Simulation summary

Ca2VGeO6 (space group #123); CHGNet 0.3.0 (machine-learned potential); volume of the unit cell: 111.6 Å³; number of atoms in the cell: 10; volume per atom: 11.16 Å³